DFT results

With r²SCAN, we obtain for BaPdCu5P2 in P4/mmm a colour CIELAB (L*) of 75, a colour CIELAB (a*) of 0.00, a colour CIELAB (b*) of 8 and a colour CIELAB (C*) of 8. With r²SCAN+rVV10, we obtain for a BAs(110)/BaMg2Bi2(0001) stack a work of separation of 0.53 J/m², a shortest distance across of 2.27 Å and an interface dipole of 1.38 eV. With r²SCAN, we obtain for BeGeAsP in Cc an electronic permittivity by r2SCAN of 10.36. With r²SCAN, we obtain for the (10-11) surface of Y-Ga compound YGa2 in P6/mmm (terminated by Ga over Y) a tensile surface stress averaged over directions of 1.0 N/m. With r²SCAN, we obtain for the titanium molybdenum nickel phosphide TiMo2NiP4 in P-3m1 an electrons per atom (filled shells, Ti 3d) of 3.1, a band centre from the Fermi level (filled shells, Ti 3d) of -2.26 eV, an electrons per atom (filled shells, Mo 4d) of 5.4, a band centre from the Fermi level (filled shells, Mo 4d) of -3.40 eV, an electrons per atom (filled shells, Ni 3d) of 8.8 and a band centre from the Fermi level (filled shells, Ni 3d) of -2.98 eV. Calculations on the potassium barium phosphide KBaP in F-43m with HSE yield a formation energy of -0.8 eV per atom. With r²SCAN+rVV10, we obtain for the (11-20) surface of Sc4PtNi2Au in R-3m (9.1 Å film) (remark: doubtful: it includes the strain energy of another functional's geometry) a surface energy of 1.5 J/m². Calculations on the (100) surface of Ba8Mg in I4/mmm (14.2 Å film) with BEEF-vdW yield a density of states within about 0.2 eV of the Fermi level of 1.611 states/eV per atom.